Calculated properties

| Crystal | Space group | Method | States at the Fermi level per eV per atom of its element (Ti 3d) | States at the Fermi level per eV per atom of its element (Nb 4d) | States at the Fermi level per eV per atom of its element (Mo 4d) |
|---|---|---|---|---|---|
| triclinic Ti5Nb2Mo4 | P-1 | DFT (r2SCAN) | 1.42 | 0.87 | 0.68 |